Formula & Space group & Theory & Computed onset–gap separation (E_onset − E_gap) [eV] & Optical absorption edge at 10 μm⁻¹ (direct transitions only) [eV] & Direct absorption coefficient at 589 nm [per μm] & η_max of an ideal 0.5 μm thick solar cell (direct transitions only) [%] \\
\hline
CsRb3Hg2Pb2 & Pm & r2SCAN shifted to the HSE06 gap & 0.18 & 1.32 & 80 & 13.0 \\
PaScCa2N4 & P2/m & r2SCAN shifted to the HSE06 gap & 0.27 & 2.94 & 0.00 & 13.9 \\
Bi3Ba4SbO12 & C2/m & r2SCAN shifted to the HSE06 gap & 0.27 & 2.02 & 12 & 23.9 \\
Pa2Ag2BaS7 & I4/mmm & r2SCAN+rVV10 shifted to the HSE06 gap & 0.42 & 1.94 & 16 & 20.4 \\
In3O3N & R-3m & r2SCAN shifted to the HSE06 gap & 0.98 & 3.16 & 0.21 & 10.2 \\
RbMg2Cd2Sb3 & Pmmm & r2SCAN+rVV10 shifted to the HSE06 gap & 0.21 & 2.06 & 12 & 21.2 \\
Np2CuLiO2Te2 & P-4m2 & r2SCAN shifted to the HSE06 gap & 0.08 & 2.70 & 0.00 & 12.8 \\
NpNa4S5 & I4/m & r2SCAN shifted to the HSE06 gap & 0.24 & 1.90 & 24 & 25.0 \\
TiVSe2I2 & Imm2 & r2SCAN+rVV10 shifted to the HSE06 gap & 0.13 & 2.26 & 2.5 & 22.9 \\
MnLiCl4 & P-1 & r2SCAN+U+rVV10 shifted to the HSE06 gap & 0.08 & 2.84 & 0.00 & 12.6 \\
BiY3O6 & Cmc21 & r2SCAN shifted to the HSE06 gap with spin–orbit coupling & 0.05 & 3.19 & 0.00 & 13.4 \\
FeMnO3 & Ibca & r2SCAN+U shifted to the HSE06 gap & 0.32 & 3.47 & 0.00 & 6.1 \\
NiCdIO6 & P-31c & r2SCAN shifted to the HSE06 gap & 0.16 & 2.61 & 0.00 & 9.0 \\
RbIn2PuI6 & R3 & r2SCAN+rVV10 shifted to the HSE06 gap & 0.23 & 4.11 & 1.2 & 15.1 \\
NbTaNa2N4 & P2/m & r2SCAN shifted to the HSE06 gap & 0.19 & 2.52 & 0.70 & 18.5 \\
ZnCu2SiS4 & Pmn21 & r2SCAN shifted to the HSE06 gap & 0.27 & 3.94 & 0.00 & 5.8 \\